First-principles data

[r2SCAN meta-GGA] V3Cu [Cmmm]: theoretical band gap = 0.00 eV